Al0.8125Ga0.1875N/In0.1875Al0.8125N on GaN(0001); HSE06+SOC; conduction band step from Al0.8125Ga0.1875N to In0.1875Al0.8125N -0.736 eV; calculated band gap E_g of Al0.8125Ga0.1875N 4.67 eV; calculated band gap E_g of In0.1875Al0.8125N 3.67 eV
β-AlxIn1−xGaO3 (x = 0.75)/β-(AlxGa1−x)2O3 (x = 0.625) interface on β-Al0.75In0.25GaO3(010); a dielectric-dependent hybrid+SOC; conduction band step from β-Al0.75In0.25GaO3 to β-Al1.25Ga0.75O3 0.753 eV; calculated band gap E_g of β-Al0.75In0.25GaO3 5.548 eV; calculated band gap E_g of β-Al1.25Ga0.75O3 6.400 eV
Al0.5Ga0.5As/GaAs on GaAs0.875Sb0.125(001); HSE06+SOC; conduction band step from Al0.5Ga0.5As to GaAs -0.414 eV; valence band step from GaAs to Al0.5Ga0.5As -0.303 eV; calculated band gap E_g of Al0.5Ga0.5As 1.881 eV; calculated band gap E_g of GaAs 1.164 eV [measured: the interface of GaAs with Ga0.5Al0.5As: valence band offset = 210 meV (GaAs's edge is the higher, deduced from modulation-doped p-channel heterojunction)]
β-(AlxGa1−x)2O3 (x = 0.375)/β-AlInxGa1−xO3 (x = 0.25) interface on β-AlIn0.25Ga0.75O3(−201); a dielectric-dependent hybrid+SOC; conduction band step from β-Al0.75Ga1.25O3 to β-AlIn0.25Ga0.75O3 0.062 eV; calculated band gap E_g of β-Al0.75Ga1.25O3 5.784 eV; calculated band gap E_g of β-AlIn0.25Ga0.75O3 5.769 eV